With WC, we obtain for antiperovskite Fe3ZnC a total spin moment per formula unit of 4.04 μB.
Calculations on CsCu3SeS2 (P42/mmc) with r2SCAN meta-GGA yield a total spin moment per formula unit of 0.00 μB.
With r2SCAN meta-GGA, we obtain for Ba1 Ge1 La1 Pd4 Si3 (P4/mbm) a total spin moment per formula unit of 0.00 μB.
With r2SCAN meta-GGA, we obtain for Nb2 O3 Ta1 (P4/mmm) a total spin moment per formula unit of 0.00 μB.
With r2SCAN meta-GGA, we obtain for YNbO3 (P-1) a total spin moment per formula unit of 0.00 μB.
Calculations on Bi1 Hg1 Tl3 (I4mm) with r2SCAN+rVV10 yield a total spin moment per formula unit of 0.00 μB.
Calculations on La4TeS3 (P63/mmc) with r2SCAN+rVV10 yield a total spin moment per formula unit of 0.00 μB.
Calculations on F1 I1 O1 (P212121) with r2SCAN+rVV10 yield a total spin moment per formula unit of 0.00 μB.